Simulation summary

Task: estimate the r²SCAN result for Na3Ce2SmS6 (space group C2/m, No. 12).
Answer: hole effective density of states (Nv) at room temperature 1.4e+21 cm^-3, ΔE to next VB (same spin) 0.00 eV and depth of the opposite-spin valence-band top below the VBM 2.03 eV

Q: What does r²SCAN give for V7Cr (space group I4/mmm, No. 139)?
A: The imaginary part of the interband dielectric function at 3 eV is 22 and the imaginary part of the interband dielectric function at 5 eV is 7.8.

Task: estimate the r2SCAN+rVV10 result for NbP4S10Cl5 (space group P-1, No. 2).
Answer: hole effective mass at 24° from [11−1] 2.4 m0, hole effective mass at 22° from [1−1−1] 6.7 m0 and hole effective mass mh* at 23° from [100] 13 m0

Q: What does HSE give for a configurationally random alloy of La3Ir0.25Nb0.75O7 (space group Cmcm, No. 63)?
A: The calculated band gap Eg is 1.8 eV.

Task: estimate the r2SCAN+rVV10 result for Ba2PtAgN (space group P4/mmm, No. 123).
Answer: g(EF) 0.36 per eV per atom

Q: What does r²SCAN give for Ca5Sn3Br (space group C2/m)?
A: The hull distance is 5 meV atom⁻¹, the cohesive energy per atom is 3.41 eV per atom, the calculated density is 3.94 g/cm^3 and the E_form (SOC) is -1.014 eV per atom.

Task: estimate the r²SCAN result for Ba2Ag4Zn3Ga (space group P-4m2, No. 115).
Answer: electric field gradient Vzz at Ba 2.13 ×10²¹ V/m², EFG asymmetry parameter η at the Ba site 0.86, magnitude of CQ(Ba) 12.2 MHz, highest Ba NQR frequency 6.79 MHz, electric field gradient Vzz at Ga -1.50 ×10²¹ V/m² and EFG asymmetry parameter η at the Ga site 0.00

Task: estimate the r2SCAN+rVV10 result for SrSmInBr6 (space group P-31c, No. 163).
Answer: mean Bader basin volume V_Bader of Sr 19.6 Å3, mean Bader basin volume V_Bader of Sm 18.2 Å3, mean Bader basin volume V_Bader of In 32.1 Å3 and mean Bader basin volume V_Bader of Br 43.2 Å3

Task: estimate the HISS result for the (010) V3C surface (space group Pnma, No. 62) (film thickness 13.1 Å).
Answer: work function 3.9 eV

Q: What does GGA-PBEsol give for HfCoNiSi3 (space group R3m, No. 160) (under biaxial strain of +1.5% in the (0001) plane, other dimensions fixed)?
A: The mean density of states in a window of roughly ±0.2 eV centred on EF is 0.363 states/eV per atom, the strain-induced change in total energy is 7.225 meV atom⁻¹ and the half-trace of the in-plane stress tensor (compression negative) is 5.343 GPa.

Task: estimate the r²SCAN result for CaPbTi2O6 (space group Amm2, No. 38).
Answer: volume 13 Å³ per atom

Task: estimate the r2SCAN with HSE06 band edges result for V_O in lanthanum silver oxysulfide (space group P4/nmm, No. 129) (remark: further charges may be stable; The perfect crystal gains by a distortion that a defect or a carrier set off in another calculation, so it is probably unstable at 0 K, and these numbers are for the undistorted form).
Answer: ZPL position for hole capture by a center of charge +1 1.78 eV, structural relaxation energy after a defect of charge +1 captures a hole 0.56 eV, mean energy of the phonons coupled to hole capture by a centre of charge +1 34 meV, lower bound on the HR factor for hole capture at charge +1 16.4, classical activation barrier to radiationless hole capture at a centre of charge +1 0.67 eV and luminescence peak if a centre of charge +1 captures a hole radiatively 1.23 eV